Computed values

compound & space group & theory & remark & magnetic moment per formula unit [μB] \\
\hline
La4NiCu2Bi8 & I-42m & GGA-PBE & - & 0.00 \\
GeSn$_5$V$_6$ & P3m1, trigonal & GGA-PBEsol & doubtful; another spin order may be lower & 0.76 \\
Fe5Sb2As2 & Imm2 & HSE & another spin order may be lower & 13.74 \\
AgCuO$_2$ & C2/m, monoclinic & r2SCAN+U & - & 0.00 \\
FePt3Ni4 & Immm & mBEEF & - & 7.74 \\
NiP$_2$Zr$_2$ & P6$_3$/mmc, hexagonal & r²SCAN & - & 0.00 \\
Ni3CoSe8 & C2/m & r2SCAN+rVV10 & - & 0.00 \\
NaPbVO5 & C2/c & r2SCAN+U & - & 0.00 \\
BaSr2BN3 & P4/mmm & r2SCAN+rVV10 & - & 0.00 \\
double perovskite BiNdO$_6$Sr$_2$ & - & r²SCAN & 4f moments left out & 0.00 \\
half-Heusler GeIrNb & F$\bar{4}$3m, cubic & r²SCAN & - & 0.00 \\
La3YMg & C2/m & r²SCAN & - & 0.22 \\
AuBa$_2$HgSb$_2$ & P$\bar{6}$m2, hexagonal & r2SCAN+rVV10 & - & 0.00 \\
Co$_6$FeMnNi$_6$ & P$\bar{6}$, hexagonal & HSE & another spin order may be lower & 22.06 \\
ScTa6Ge & Cmcm & r²SCAN & - & 0.00 \\
CaCo$_2$Th$_2$ & R$\bar{3}$m, rhombohedral & r²SCAN & - & 0.00 \\
ZnMnS2 & I-42d & GGA-PBE & - & 0.00 \\
Eu$_2$Mo$_2$O$_7$ & Fd$\bar{3}$m, cubic & r²SCAN & - & 16.00 \\
Pd$_6$Zn$_5$ & I4/mmm, tetragonal & r²SCAN & - & 0.00 \\
Pb$_3$Zr$_5$ & P6$_3$/mcm, hexagonal & r²SCAN & - & 0.00 \\
MgLa2MoO6 & R-3 & MS-B86bl & another spin order may be lower & 2.0 \\
Co3PdPt3 & R3 & AM05 & another spin order may be lower & 7.04 \\
CaMnSi & P4/nmm, tetragonal & DFT-LDA & other calculations of this phase find no net moment & 1.76 \\
Al$_3$PSe$_3$ & Cc, monoclinic & r²SCAN & - & 0.00 \\